Simulation summary

tetragonal La4NdRu4As2P2O6 (I4/mmm, #139) by r²SCAN → energy above competing phases 46 meV/atom, states at Fermi level 0.26 per eV per atom
rhombohedral tin antimonide (SnSb3) (R-3m, #166) by r²SCAN → energy above competing phases 44 meV/atom, cohesive energy 2.69 eV/atom, states at Fermi level 0.39 per eV per atom